[HSE06] Y2Te4O11 (space group C2/c): high-frequency dielectric constant ε_∞ = 4.18, n = 2.04, n_max − n_min = 0.272, normal-incidence reflectance below the band gap = 0.118, electronic dipole polarizability = 30.4 Å³ per formula unit
[r2SCAN] AgPtAuF6 (space group P-31c, #163) (remark: has imaginary modes): high-frequency dielectric constant ε_∞ = 4.51, n = 2.12, n_max − n_min = 0.185, normal-incidence reflectance below the band gap = 0.129, electronic dipole polarizability = 17.0 Å³ per formula unit, highest polar longitudinal optical phonon frequency = 570 cm⁻¹